DFT results

We ran PBE+D3(BJ) on a 2D form of InS (bilayer, 0° twist, S atop S) and found that its binding energy of the two layers is 0.177 J/m².
We ran optB88-vdW on a 2D form of WS2 (bilayer, parallel stacking, S over W) and found that its binding energy of the two layers is 0.414 J/m².